compound	space group	case	functional	Seebeck coefficient at 900 K and a carrier concentration of 1e+18 cm⁻³ [uV/K]	Seebeck coefficient at 900 K and a carrier concentration of 1e+19 cm⁻³ [uV/K]	Seebeck coefficient at 900 K and a carrier concentration of 1e+20 cm⁻³ [uV/K]	Seebeck coefficient at 900 K and a carrier concentration of 1e+21 cm⁻³ [uV/K]
Li4SnS4	Pnma	electrons	HSE06 with spin–orbit coupling	-710	-512	-314	-113